Cu₁₁Sb₃; r²SCAN; volume change on forming from the elements -11.3 %; heat of formation 114.8 kJ/mol; energy above competing phases 115 kJ/mol